Crystal & Symmetry & Case & Theory & Result \\
\hline
Ni$_{5}$SiSb & P4/mmm, tetragonal & - & r²SCAN & bulk modulus 189 GPa \\
BaAg$_{2}$Zn & R3m, rhombohedral & - & r²SCAN & field gradient Vzz (Ba) -6.66 ×10²¹ V/m²; field gradient's asymmetry (Ba) 0.00; quadrupole coupling size (Ba) 38.0 MHz; highest NQR line (Ba) 19.0 MHz; field gradient Vzz (Zn) 7.14 ×10²¹ V/m²; field gradient's asymmetry (Zn) 0.00 \\
Ti$_{2}$VAl$_{3}$ & Cmmm, orthorhombic & - & r²SCAN & largest spin moment within a sphere 1.54 μB \\
Nb$_{3}$C$_{2}$S & P6$_{3}$/mmc, hexagonal & - & r²SCAN & formation energy -0.80 eV/atom \\
Ta$_{2}$SnO$_{6}$ & C2/m, monoclinic & ε$_{biax}$ = -2.4% in the (001) plane & HSE06 & calculated smallest direct gap 3.719 eV \\
InICl2 & C2/m & - & r2SCAN+rVV10 & volume 30.7 Å³/atom \\
La$_{2}$MgCSb & P4/mmm, tetragonal & - & r²SCAN & field gradient Vzz (La) -32.0 ×10²¹ V/m²; field gradient's asymmetry (La) 0.04; quadrupole coupling size (La) 159 MHz; highest NQR line (La) 34.2 MHz; field gradient Vzz (Mg) -4.92 ×10²¹ V/m²; field gradient's asymmetry (Mg) 0.00 \\
Ba2PO3N & Pnma & - & r²SCAN & energy above hull 0.0 meV/atom; cohesive energy 5.58 eV/atom; density 5.44 g/cm³ \\